Calculated properties

* GeNb2Sb2Si [P-4m2, No. 115]: DFT-r2SCAN unit cell volume 112.1 Å³, number of formula units Z 1
* Ni3Si [I4/mmm, No. 139]: DFT-PBEsol conventional cell volume 83.26 Å³, number of formula units Z 2
* GaMgTi [P63/mmc, No. 194]: DFT (LDA) cell volume V 97.13 Å³, number of formula units Z 2
* Al2As4BiGa3 [R3m, No. 160]: PET-OMat-S (machine-learned potential) unit cell volume (hexagonal axes) 764.0 Å³, number of formula units Z 3, volume per atom 25.47 Å³